{"formula": "KCe2Te4Se2", "sg": "C2/m, no. 12", "xc": "DFT-HSE06", "largest absolute integrated magnetization in any Ce atomic sphere [Bohr magnetons]": 0.91}
{"formula": "nickel oxide (Ni3O4)", "sg": "Cmmm, no. 65", "xc": "DFT-HSE06", "largest absolute integrated magnetization in any Ni atomic sphere [Bohr magnetons]": 1.69}
{"formula": "francium potassium chromium oxide (FrK2CrO4)", "sg": "I-42m, no. 121", "xc": "DFT-HSE06", "largest absolute integrated magnetization in any Cr atomic sphere [Bohr magnetons]": 0.78}
{"formula": "LiWP2O7", "sg": "P21, no. 4", "xc": "DFT-HSE06", "largest absolute integrated magnetization in any W atomic sphere [Bohr magnetons]": 1.50}
{"formula": "potassium manganese indium chloride (KMn2InCl8)", "sg": "C2/m, no. 12", "xc": "DFT-HSE06", "largest absolute integrated magnetization in any Mn atomic sphere [Bohr magnetons]": 4.41}
{"formula": "barium titanium oxide (Ba2Ti5O9)", "sg": "Pmm2, no. 25", "xc": "DFT-HSE06", "largest absolute integrated magnetization in any Ti atomic sphere [Bohr magnetons]": 0.64}
{"formula": "CuV5O12", "sg": "C2", "xc": "DFT-HSE06", "largest absolute integrated magnetization in any V atomic sphere [Bohr magnetons]": 1.47}
{"formula": "strontium lanthanum manganese oxide (SrLaMn2O6)", "sg": "Imm2, no. 44", "xc": "DFT-HSE06", "largest absolute integrated magnetization in any Mn atomic sphere [Bohr magnetons]": 3.12}
{"formula": "Mn3IBr7", "sg": "Cm", "xc": "DFT-HSE06", "largest absolute integrated magnetization in any Mn atomic sphere [Bohr magnetons]": 4.33, "largest absolute integrated magnetization in any Br atomic sphere [Bohr magnetons]": 0.11}
{"formula": "C3H4Cl2CuN2S", "sg": "P21/c, no. 14", "xc": "DFT-HSE06", "largest absolute integrated magnetization in any Cu atomic sphere [Bohr magnetons]": 0.69}
{"formula": "scandium chromium vanadium oxide (ScCr2VO6)", "sg": "R3, no. 146", "xc": "DFT-HSE06", "largest absolute integrated magnetization in any Cr atomic sphere [Bohr magnetons]": 2.44, "largest absolute integrated magnetization in any V atomic sphere [Bohr magnetons]": 1.54}
{"formula": "potassium sodium titanium fluoride (KNa2TiF6)", "sg": "P1, no. 1", "xc": "DFT-HSE06", "largest absolute integrated magnetization in any Ti atomic sphere [Bohr magnetons]": 0.72}